Computed values

We ran HISS on a two-dimensional (2D) nanosheet of S₂SnZn (two layers, parallel, S over a hollow) and found that its density of states N(E) averaged over approximately EF ± 0.2 eV is 0.177 states/eV per atom.